DFT results

| crystal | space group | case | functional | half the trace of the surface stress tensor (tensile positive) [N/m] |
|---|---|---|---|---|
| Heusler Au₂HfIn (111) surface | - | half a plane of In termination above Au | DFT-r2SCAN | 2.5 |
| monoclinic Ho₂Al₃Si₂ (001) surface | C2/m, monoclinic | half a plane of Al termination above Al and Ho | DFT-r2SCAN | 0.4 |
| LaPd2Ga3 | P6/mmm | (10-11) surface, ending in half a plane of Ga over Pd | DFT-r2SCAN | 0.7 |
| hexagonal Ni₂Si (101̄0) surface | - | NiSi termination above 2 Ni | DFT-r2SCAN | 5.4 |
| orthorhombic Gd₂Ni₂In (110) surface | Cmmm, orthorhombic | half a plane of In termination above Ni | DFT-r2SCAN | 0.9 |
| monoclinic CsUVO₆ (100) surface | P2₁/c, monoclinic | Cs termination above O | DFT-r2SCAN | -0.5 |
| SrSn | Cmcm | (110) surface, ending in Sr over Sn | DFT-r2SCAN | 0.4 |
| cubic Sc₆Mg₂N (111) surface | Fm3̄m, cubic | Sc₃Mg termination above N | DFT-r2SCAN | 0.6 |
| rock-salt AgCl | Fm-3m | (110) surface, ending in AgCl over AgCl | DFT-r2SCAN | -0.2 |
| monoclinic Fe₅O₇ (101) surface | C2/m, monoclinic | O termination above O, O and Fe | DFT-r2SCAN | 2.6 |
| monoclinic CaBi₂O₄ (001) surface | C2/m, monoclinic | O termination above Bi | DFT-r2SCAN | 0.5 |
| alpha-Ba₂P₂O₇ (011) surface | - | half a plane of Ba termination above O | DFT-r2SCAN | 0.2 |
| Ba2InIrO6 | Fm-3m | (111) surface, ending in half a plane of In over BaO3 | DFT-r2SCAN | 0.7 |
| rhombohedral Cr₃N₂ (011̄2) surface | R3̄c, rhombohedral | half a plane of Cr termination above N | DFT-r2SCAN | 0.8 |
| ZnO | P63mc | (11-20) surface, ending in ZnO over ZnO | DFT-r2SCAN | -0.5 |
| tetragonal YbGa₂Al₂ (103) surface | I4/mmm, tetragonal | Al termination above Ga | DFT-r2SCAN | 2.0 |